Simulation summary

## As1 Ni1 S1 [P2₁/c, no. 14]
DFT-r2SCAN results
magnetic moment per atom: 0.00 μB per atom

## I1 K2 Na1 O1 [P4/mmm, no. 123]
DFT-HSE06 results
calculated direct band gap: 2.58 eV
calculated band gap in the presence of spin-orbit coupling: 2.56 eV
calculated min. direct gap (incl. SOC): 2.56 eV

## Cu3Au2 [Immm]
DFT-r2SCAN results
mean Cu Bader volume: 11.4 Å³
mean Au Bader volume: 18.0 Å³

## Ca1 Cu1 P2 Pd1 [I-4m2, no. 119]
DFT-PBEsol results
resistivity ρ at 300 K: 15.0 μΩ·cm

## Tm [Fm-3m]
DFT-r2SCAN results
smallest thulium–thulium separation d_min: 3.49 Å

## Han purple (BaCuSi₂O₆) [I4/mmm, no. 139]
DFT-r2SCAN results
electric field gradient Vzz at Ba: 6.16 ×10²¹ V/m²
barium electric field gradient (EFG) asymmetry parameter: 0.00
Ba quadrupolar coupling magnitude: 35.2 MHz
position of the highest-frequency peak in the barium NQR spectrum: 17.6 MHz
electric field gradient Vzz at Cu: -2.73 ×10²¹ V/m²
copper electric field gradient (EFG) asymmetry parameter: 0.00

## Fe1 Pd3 Pt1 [Cm, no. 8]
MACE-MPA-0 (machine-learned potential) results
cell volume per atom: 14.9 Å³ per atom

## Er1 Ir1 Os1 [Imma, no. 74], (103)-oriented surface
DFT-r2SCAN results
work function Φ: 4.10 eV

## TbCuAl [P-62m]
DFT-r2SCAN results
remark: metallic, and in good metals electrons carry most of the heat
ratio of bulk to shear moduli (K/G): 2.06
speed of longitudinal sound waves: 4.47 km s⁻¹
vt: 2.43 km s⁻¹
Debye velocity: 2.71 km s⁻¹
Debye temperature: 302 K
amorphous limit of the lattice thermal conductivity: 0.73 W/m-K

## O6 Pb1 Ra1 Si2 [Cmcm, no. 63], at 300 K
DFT-r2SCAN results
heat capacity at constant volume (Cv): 1.82 MJ/(m³ K)

## Sr2HfRuO6 [I4/m]
PBEsol+DMFT at 600 K results
magnetic-ion share of the DMFT DOS at the gap edge where that share is smaller (0 if gapless or if a wide band sets the gap): 74 %

## β-CdP2 [P43212], C on P's site, site 8b at 0.02 0.02 0.63, in the growth that favours it most
r²SCAN with HSE06 band edges results
formation energy at the VBM for charge state +1: 2.12 eV
formation energy at the VBM for charge state 0: 2.59 eV
formation energy at the VBM for charge state -1: 3.21 eV

## Ba4Ta2O9 [P63/m]
DFT-r2SCAN results
calculated bandgap: 4.59 eV

## Eu2 Mn1 O7 Si2 [P-42₁m, no. 113]
r²SCAN+U results
average frequency weighted by the Eu partial VDOS: 92 cm⁻¹
average frequency weighted by the Mn partial VDOS: 206 cm⁻¹
average frequency weighted by the Si partial VDOS: 581 cm⁻¹
average frequency weighted by the O partial VDOS: 461 cm⁻¹

## K2LaBiTe4 [P2/m]
r²SCAN+rVV10 results
E_above_hull: 11 meV atom⁻¹
cohesive energy of the solid: 3.56 eV/atom
theoretical density: 5.19 g/cm^3
heat of formation with spin-orbit effects included: -1.190 eV/atom

## PbTiO₃(110) (Pm-3m) on a BaTiO₃(11-20) (R3m) substrate
r²SCAN+rVV10 with HSE06 band edges results
band offset VBM(PbTiO₃) − VBM(BaTiO₃): 0.763 eV
band offset CBM(PbTiO₃) − CBM(BaTiO₃): -0.196 eV